NiFeHfSi$_2$ (I$\bar{4}$m2, tetragonal); r²SCAN+SOC; computed band gap: 0.00 eV
HgZrS$_2$ (R$\bar{3}$m, rhombohedral); DFT-LDA; computed band gap: 0.39 eV
KHTeOF4 (P21); HSE; computed band gap: 6.77 eV
POF (Pna2$_1$, orthorhombic); r²SCAN+rVV10; computed band gap: 3.76 eV
Na2CaSnTe4 (P2/m); HSE; computed band gap: 0.00 eV
C$_{13}$H$_8$F$_2$N$_4$S (C2/c, monoclinic); r²SCAN+rVV10; computed band gap: 1.49 eV
rhombohedral NiPrO$_3$; PBEsol+SOC; computed band gap: 0.00 eV
GaInPAs (Pmm2), at 2 GPa; GGA-PBEsol; computed band gap: 0.41 eV
NiFeYBaO$_5$ (P4mm, tetragonal); PBEsol+SOC (remark: doubtful); computed band gap: 0.00 eV
B2 MnPd (Pm-3m), -1.2% biaxial strain in the (001) plane; GGA-PBEsol (remark: not the ground state); computed band gap: 0.00 eV; vs lab value: unstrained MnPd (P4/mmm): band gap = 0 eV (metallic, no gap)
LuLa3O (Pm-3m); GGA-PBEsol; computed band gap: 0.00 eV
Bi2O3 (I213); r²SCAN; computed band gap: 2.23 eV; vs lab value: Bi2O3 (α, monoclinic, P21/c): band gap = 2.85 eV